Simulation summary

Crystal & Symmetry & Functional & Formation energy [eV/atom] \\
\hline
CsC10 & Im-3 & DFT (r2SCAN) & 0.18 \\
SrAs$_{2}$O$_{6}$ & #162 & r2SCAN+rVV10 & -2.00 \\
Ir$_{3}$AcRa$_{4}$O$_{12}$ & #12 & DFT (r2SCAN) & -2.12 \\
Ir$_{3}$FeHf$_{4}$ & #139 & DFT (r2SCAN) & -0.81 \\